First-principles data

DD-r²SCANH with spin-orbit coupling predicts that orthorhombic Al4GeO7 in Pmn21, no. 31 has a calculated band gap of 6.96 eV. r²SCAN predicts that hexagonal SrPd3Cu2 in P6/mmm, no. 191 has an absorption of a small sphere in water (400 to 700 nm) of 17 μm²/μm³ and an absorption of a small sphere in water (700 to 1350 nm) of 4.1 μm²/μm³. r²SCAN gives cubic Sr4CaTa3O12 in Im-3m, no. 229 (remark: metallic, and in good metals electrons carry most of the heat) a bulk over shear modulus of 1.94, a longitudinal sound speed of 6.33 km/s, a transverse sound speed of 3.50 km/s, a mean sound speed of 3.90 km/s, a Debye temperature of 485 K and a minimum lattice thermal conductivity of 1.3 W/(m K). DD-r²SCANH with spin-orbit coupling gives tetragonal GeS2 in I-42d, no. 122 an excess of the least direct gap over the band gap by DD-r2SCANH of 0.19 eV. HSE predicts that rhombohedral MoBiF6 in R-3, no. 148 has a largest spin moment on one atom of 2.623 μB and a median energy of the optical transitions of 10.35 eV. r²SCAN gives tetragonal Ti5Co4Ni in P4/mmm, no. 123 a net moment of 0.00 μB/atom. r²SCAN+U+rVV10 predicts that monoclinic MnZrF6 in C2/m, no. 12 has an energy above hull of 98 meV/atom and a density of 3.92 g/cm³. In experiments on MnZrF6 (phase not stated), the density is 3.2 g/cm³ (directly measured density). GGA-PBE predicts that cubic Pb in Fm-3m, no. 225 has an isotropic shear modulus of 11.1 GPa, an isotropic Young's modulus of 30.4 GPa, an isotropic Poisson's ratio of 0.373, an elastic constant C11 of 47.7 GPa, an elastic constant C12 of 35.9 GPa and an elastic constant C13 of 35.9 GPa. When it is measured, the shear modulus is 5.39 GPa (fcc), the Young's modulus is 16 GPa (thin rod), the Poisson's ratio is 0.44 (cast), the C11 is 49.66 GPa (fcc, single crystal, 296 K, adiabatic) and the C12 is 39 GPa (fcc).